An As_Se center in monoclinic Hf1 Se3 Tl2 (space group P21/m, No. 11) (atomic position 2e: 0.69, 0.25, 0.01) was studied in r2SCAN+rVV10 with HSE06 band edges, where its trap level E_t − E_v (-/0) equals 0.01 eV.